Mo$_{2}$AsP in P$\bar{6}$m2 by DFT-r2SCAN (remark: without LO-TO splitting) → highest phonon wavenumber at q = 0 (without LO–TO splitting) 415 cm^-1
L12 LuPt$_{3}$ by DFT-r2SCAN (remark: without LO-TO splitting) → highest phonon wavenumber at q = 0 (without LO–TO splitting) 166 cm^-1
IrCuAl in P3m1 by DFT-PBEsol (remark: without LO-TO splitting) → highest phonon wavenumber at q = 0 (without LO–TO splitting) 369 cm^-1
AlZrCN in R3m by DFT-PBEsol (remark: without LO-TO splitting) → highest phonon wavenumber at q = 0 (without LO–TO splitting) 677 cm^-1
rock-salt HfC in Fm-3m by vdW-DF-cx (remark: without LO-TO splitting) → highest phonon wavenumber at q = 0 (without LO–TO splitting) 449 cm^-1
rocksalt ZrC in Fm$\bar{3}$m by DFT (LDA) (remark: without LO-TO splitting) → highest phonon wavenumber at q = 0 (without LO–TO splitting) 449 cm^-1 [experiment: zone-centre TO phonon = 13 THz, or 434 cm⁻¹ (zone-centre optical mode, TO and LO not distinguished)]
Pt$_{2}$CuAg in P4/mmm by DFT-r2SCAN (remark: without LO-TO splitting) → highest phonon wavenumber at q = 0 (without LO–TO splitting) 205 cm^-1
TaOCl$_{2}$ in C2/m by DFT-r2SCAN (remark: without LO-TO splitting) → highest phonon wavenumber at q = 0 (without LO–TO splitting) 443 cm^-1
NbRuGa2 in I-4m2 by PET-OMat-S (machine-learned potential) (remark: without LO-TO splitting) → highest phonon wavenumber at q = 0 (without LO–TO splitting) 234 cm^-1
HfNbGe$_{2}$ in P4/mmm by PET-MAD-S 1.6 (machine-learned potential) (remark: without LO-TO splitting) → highest phonon wavenumber at q = 0 (without LO–TO splitting) 254 cm^-1
LaLuSe$_{3}$ in Cmcm by DFT-r2SCAN (remark: without LO-TO splitting) → highest phonon wavenumber at q = 0 (without LO–TO splitting) 213 cm^-1
TaCuNiAl in P4mm by DFT-PBEsol (remark: without LO-TO splitting) → highest phonon wavenumber at q = 0 (without LO–TO splitting) 309 cm^-1